Calculated properties

cerium aluminum germanide (CeAl2Ge2) (P-3m1, trigonal) by r2SCAN => CIE 1976 lightness 73, CIELAB a* (+ red, − green) 0.00, CIELAB b* -2, CIELAB chroma 2
intermetallic UFe4Al8 (I4/mmm, tetragonal) by r2SCAN => CIE 1976 lightness 78, CIELAB a* (+ red, − green) 2, CIELAB b* 3, CIELAB chroma 4
yttrium copper silicide (Y2CuSi3) (Imm2, orthorhombic) by r2SCAN => CIE 1976 lightness 75, CIELAB a* (+ red, − green) -1, CIELAB b* 0.00, CIELAB chroma 1
intermetallic Ag2Au9Sn (P4/mmm, tetragonal) by r2SCAN => CIE 1976 lightness 85, CIELAB a* (+ red, − green) 2, CIELAB b* 9, CIELAB chroma 10
intermetallic BaMg4Au (Pmma, orthorhombic) by r2SCAN => CIE 1976 lightness 85, CIELAB a* (+ red, − green) 0.00, CIELAB b* 2, CIELAB chroma 2
CaScTaIr2 (I-4m2) by r2SCAN => CIE 1976 lightness 72, CIELAB a* (+ red, − green) -2, CIELAB b* 3, CIELAB chroma 4
intermetallic CaMg3Au (P2_1/m, monoclinic) by r2SCAN => CIE 1976 lightness 89, CIELAB a* (+ red, − green) 0.00, CIELAB b* 2, CIELAB chroma 2
Ba3Bi2F (Cmcm) by r²SCAN+rVV10 => CIE 1976 lightness 64, CIELAB a* (+ red, − green) -4, CIELAB b* 0.00, CIELAB chroma 4
yttrium oxide (Y4O) (Pm-3m, cubic) by r2SCAN => CIE 1976 lightness 75, CIELAB a* (+ red, − green) 0.00, CIELAB b* 1, CIELAB chroma 1
Ba2Cu6GaSi (R-3m) by r2SCAN => CIE 1976 lightness 77, CIELAB a* (+ red, − green) 2, CIELAB b* 6, CIELAB chroma 6
intermetallic Ba2AgAl (R3m, rhombohedral) by r²SCAN+rVV10 => CIE 1976 lightness 82, CIELAB a* (+ red, − green) -3, CIELAB b* 12, CIELAB chroma 12
calcium nickel silicide (Ca3Ni3Si2) (Pnma, orthorhombic) by r2SCAN => CIE 1976 lightness 78, CIELAB a* (+ red, − green) 3, CIELAB b* 11, CIELAB chroma 12
Cu2AsTeSe2 (Cmc2_1, orthorhombic) by r2SCAN => CIE 1976 lightness 69, CIELAB a* (+ red, − green) -4, CIELAB b* -3, CIELAB chroma 5
lanthanum platinum gallium arsenide (La2Pt4Ga3As) (P-4m2, tetragonal) by r2SCAN => CIE 1976 lightness 77, CIELAB a* (+ red, − green) -4, CIELAB b* 9, CIELAB chroma 9
iron aluminum silicide (Fe2AlSi) (Fm-3m, cubic) by r2SCAN => CIE 1976 lightness 74, CIELAB a* (+ red, − green) -3, CIELAB b* 5, CIELAB chroma 6
ordered Sn3PTe0.5Se1.5 (C2/m, monoclinic) by r²SCAN+rVV10 => CIE 1976 lightness 87, CIELAB a* (+ red, − green) -2, CIELAB b* 2, CIELAB chroma 3
ruthenium boride (Ru2B3) (P6_3/mmc, hexagonal) by r2SCAN => CIE 1976 lightness 69, CIELAB a* (+ red, − green) 3, CIELAB b* -6, CIELAB chroma 6
intermetallic Sc4Pt2AgAu (R-3m, rhombohedral) by r2SCAN => CIE 1976 lightness 68, CIELAB a* (+ red, − green) 13, CIELAB b* 23, CIELAB chroma 27
intermetallic LaMg2Ni2 (C2/m, monoclinic) by r2SCAN => CIE 1976 lightness 80, CIELAB a* (+ red, − green) 1, CIELAB b* 3, CIELAB chroma 3
Zr2IrAs (P21/m) by r2SCAN => CIE 1976 lightness 74, CIELAB a* (+ red, − green) 1, CIELAB b* 1, CIELAB chroma 1
intermetallic LaGaAl (Pnma, orthorhombic) by r2SCAN => CIE 1976 lightness 79, CIELAB a* (+ red, − green) 1, CIELAB b* -3, CIELAB chroma 3
intermetallic Ni4Zn8In (I4/mmm, tetragonal) by r2SCAN => CIE 1976 lightness 79, CIELAB a* (+ red, − green) -1, CIELAB b* 1, CIELAB chroma 1
MgRu2Si (Cmcm) by r2SCAN => CIE 1976 lightness 81, CIELAB a* (+ red, − green) 1, CIELAB b* 4, CIELAB chroma 4
thorium germanide (ThGe2) (Cmmm, orthorhombic) by r2SCAN => CIE 1976 lightness 76, CIELAB a* (+ red, − green) -2, CIELAB b* 0.00, CIELAB chroma 2